Computed values

| formula | method | remark | volume change on forming from the elements [%] | heat of formation [eV/atom] | energy above competing phases [eV/atom] |
|---|---|---|---|---|---|
| doubly substituted AuSn (Au → Pt at 5 of 10 Au sites, Sn → Zn at 5 of 10 Sn sites) | r2SCAN meta-GGA | it fails the test of stability | 4.35 | -0.380 | 0.064 |